Calculated properties

When BaIr2Ge2 (space group I4/mmm) is calculated with r²SCAN+rVV10, the cell volume V (Z = 2) is 209.1 Å³.

When CsLaFeS3 (space group P21/m) is calculated with r²SCAN+rVV10, the cell volume V (12 atoms) is 364.7 Å³ and the volume per atom is 30.39 Å³.

When NbW3Mo2 (space group Imma) is calculated with r²SCAN, the cell volume V (24 atoms) is 386.6 Å³.

We ran r²SCAN on Gd2Mg2O5 (space group Pnma) and found that its cell volume V (Z = 4) is 463.7 Å³ and its volume per atom is 12.88 Å³.